Calculated properties

* Fe4Co3Si3 (R3m): r2SCAN meta-GGA magnetic moment 11.0 μB per formula unit